Computed values

compound; functional; shortest distance across [Å]; interface dipole [eV]
cubic AuZn (110)/monoclinic Ga2O3 (100); r2SCAN+rVV10; 2.20; 0.54